Within DFT-r2SCAN, monoclinic Cu$_{2}$Ga$_{2}$Se$_{3}$Te in C2, no. 5 is found to have a conduction-band Fröhlich electron–phonon coupling constant of 0.111, an electron polaron stabilization energy of 3.2 meV, an electron effective mass including polaronic renormalisation of 0.078 mₑ, a hole Fröhlich coupling constant of 0.244, a polaron binding energy for holes of 7.0 meV and a mean polar LO phonon energy of 29 meV.
C14 Laves phase CsNa$_{2}$ was studied in DFT-r2SCAN, where its visible light transmittance of a 10 nm film equals 80 %, its hyperbolic window width equals 0.00 eV and its average interband ε₂ between 800 and 2500 nm equals 15.
Within DFT-r2SCAN, DyIr2Si2 in P4/nmm, tetragonal (remark: metallic, and in good metals electrons carry most of the heat) is found to have a κ$_{e}$ (Wiedemann–Franz, 300 K) of 18 W/m-K, a Pugh ratio (K/G) of 2.77, a longitudinal sound velocity of 4.90 km/s, a transverse wave speed c$_{T}$ of 2.42 km/s, a mean sound velocity v$_{m}$ of 2.72 km/s, a θ$_{Debye}$ of 318 K and a κ$_{ph}$,min of 0.84 W/m-K.
Within DFT-r2SCAN, trigonal B$_{12}$H$_{12}$Sr in P31c, no. 159 is found to have a zz component of the Sr electric-field-gradient tensor in its principal axis system of -2.08 ×10²¹ V/m², a Sr quadrupolar asymmetry parameter η$_{Q}$ of 0.00, a size of the Sr NMR quadrupolar coupling C$_{Q}$ of 15.4 MHz and a frequency of the uppermost Sr NQR line of 2.56 MHz.
La3AgIn in Cmcm was studied in DFT-r2SCAN, where its net magnetic moment μ equals 0.03 μ_B/atom.
Within DFT-HSE06, a substitutional Sn impurity at the Si site paired with a substitutional C impurity at the Si site in quartz (O$_{2}$Si) in P3$_{2}$21, no. 154 is found to have a magnetic moment (q = +1) of 1 μ_B and a magnetic moment (q = 0) of 0 μ_B.
Fm-3m NaF(100) on F-43m HoAuSn(110) was studied in r2SCAN+rVV10, where its ideal work of separation (W$_{sep}$) equals 0.71 J m-2, its shortest distance across the interface equals 2.23 Å and its interface dipole potential equals -2.59 eV.
Within r2SCAN with HSE06 band edges, a substitutional Cl impurity at the O site in monoclinic LuO$_{6}$Y$_{3}$ in C2, no. 5 (Wyckoff position 4c at (0.14, 0.38, 0.26)) (remark: further charges may be stable) is found to have an unpaired-spin count for q = +1 of 0.00 and an unpaired-spin count for q = 0 of 1.